Computed values

crystal & space group & theory & maximum ρλ over the transport axes [×10⁻¹⁶ Ω m²] \\
\hline
Y$_{6}$BSe$_{3}$S$_{2}$ & C2/m & r²SCAN & 28.4 \\